compound, symmetry, method, remark, result
LiCo(SO₄)(OH), P2₁/c, r2SCAN+U, -, cell volume V (36 atoms) 359.3 Å³
zinc cadmium tin oxide (Zn₃CdSn₂O₆), P4mm, rev-vdW-DF2, -, cell volume V 185.5 Å³; number of formula units Z 1
platinum rhodium silicide (Pt₂RhSi), Cmcm, r2SCAN, -, cell volume V 240.2 Å³; number of formula units Z 4
yttrium scandium gallium nitride (Y₃ScGa₂N₆), Pmmm, PET-MAD-S 1.6 (machine-learned potential), -, cell volume V (Z = 1) 153.1 Å³
Sr2AuZn, Amm2, PBEsol, -, cell volume V (8 atoms) 233.1 Å³
InZr₂SiN₅, Pbcn, r2SCAN, -, cell volume V 900.0 Å³; number of atoms in the cell 72
strontium scandium rhodium antimonide (Sr₂ScRh₄Sb₃), P4̄m2, r2SCAN, -, cell volume V (10 atoms) 217.1 Å³
zirconium vanadium tungsten nitride (Zr₄VWN₆), C2/m, HISS, not the ground state, cell volume V 268.9 Å³; number of formula units Z 2
cesium potassium gold oxide (CsK₂AuO₂), Pnma, r2SCAN, -, cell volume V (Z = 4) 571.0 Å³
Sr-Hf-Pb-Bi compound Sr₂Hf₂Pb₂Bi, Cc, PET-OMAD-S (machine-learned potential), -, cell volume V (Z = 4) 816.8 Å³
zirconium copper silicide (Zr₂CuSi₄), Cmcm, PBEsol, -, cell volume V (Z = 4) 437.2 Å³
beryllium hafnium oxide (BeHfO₃), R3̄c, r2SCAN, -, "cell volume V (hexagonal axes, Z = 6) 313.5 Å³; volume per atom 10.45 Å³"